formula; symmetry; theory; remark; ratio of bulk modulus to shear modulus; speed of longitudinal sound waves [km/s]; shear sound velocity [km/s]; vm [km/s]; Debye temperature [K]; minimum lattice thermal conductivity κ_min [W/m-K]
Mg2Ni3Cu; R-3m; r²SCAN; metallic, and in good metals electrons carry most of the heat; 2.10; 5.89; 3.18; 3.55; 449; 1.2
NiCoMnF6; P42nm; r²SCAN+U; -; 3.20; 5.98; 2.81; 3.16; 411; 1.2
monoclinic La2NiGe2; C2/m; r²SCAN; metallic, and in good metals electrons carry most of the heat; 2.13; 3.98; 2.14; 2.39; 250; 0.57
UFe3B2; P6/mmm; r²SCAN; metallic, and in good metals electrons carry most of the heat; 2.09; 5.42; 2.93; 3.27; 439; 1.3
tetragonal Ba2CuF6; I4/mmm; r²SCAN; -; 2.40; 4.34; 2.24; 2.51; 304; 0.81
monoclinic LaSe2F; Pm; r²SCAN+rVV10; -; 3.16; 3.34; 1.58; 1.77; 180; 0.42
tetragonal Hf2MnAg; P4/mmm; r²SCAN; metallic, and in good metals electrons carry most of the heat; 2.82; 4.08; 2.00; 2.25; 257; 0.66
tetragonal MgCo4Al8; I4/mmm; r²SCAN; metallic, and in good metals electrons carry most of the heat; 1.68; 7.34; 4.23; 4.69; 584; 1.5
rhombohedral Ba3SrZn2W2O12; R3m; r²SCAN; -; 2.25; 5.55; 2.94; 3.28; 413; 1.1
tetragonal RhPd4Pt4; I4/mmm; r²SCAN; metallic, and in good metals electrons carry most of the heat; 2.74; 4.52; 2.24; 2.51; 303; 0.82
tetragonal TiTaAl2; P4/mmm; r²SCAN; metallic, and in good metals electrons carry most of the heat; 1.80; 5.91; 3.34; 3.71; 437; 1.1
AuGaS2; Cc; r²SCAN; -; 1.72; 3.00; 1.72; 1.91; 203; 0.46